First-principles data

crystal; symmetry; method; result
KLiSe; P-6m2, hexagonal; GW (G0W0@HSE06); calculated Eg (direct) 4.263 eV
Fe5Si; C2/m, monoclinic; r²SCAN; density of electronic states at εF 0.47 per eV per atom